Computed values

HISS gives a neutral Se vacancy (site 4 of 6) in Pt4SSe6Te (Cm) (24-atom cell) a density of states within about 0.4 eV of the Fermi level of 0.197 states/eV per atom.
PBEsol gives IrPt2 (P-3m1) a density of states within about 0.4 eV of the Fermi level of 1.373 states/eV per atom.